compound & symmetry & theory & remark & static dielectric constant & experiment \\
\hline
hexagonal BiCuO$_{2}$ & P6$_{3}$/mmc, hexagonal & DFT-PBEsol & doubtful & 63.6 & - \\
orthorhombic Ca$_{3}$(BH$_{4}$)$_{3}$(BO$_{3}$) (calcium borohydride borate) & Cmc2$_{1}$, orthorhombic & DFT-r2SCAN & - & 7.7 & - \\
orthorhombic InI (indium(I) iodide) & Cmcm, orthorhombic & DFT-HSE06 & - & 40.8 & static permittivity = 26 (orthorhombic, 298 K) \\
triclinic ScPSe$_{2}$S$_{2}$ & P$\bar{1}$, triclinic & r2SCAN and r2SCAN+rVV10 & - & 9.4 & - \\
seligmannite (PbCuAsS$_{3}$) & - & RPBE & - & 17.2 & static permittivity = 40 (seligmannite, 295 K, at 2 GHz) \\
orthorhombic KMnCl$_{3}$ (potassium manganese chloride) & Pnma, orthorhombic & r2SCAN+U and HSE06 & - & 9.1 & - \\
hexagonal ZnO (zinc(II) oxide) & P6$_{3}$mc, hexagonal & DFT-r2SCAN & - & 9.2 & ZnO (wurtzite, P63mc): static permittivity = 8.5 (averaged) \\
AlAs (aluminum arsenide) & - & DFT-r2SCAN & - & 10.2 & static permittivity = 10.1 (zincblende, 300 K) \\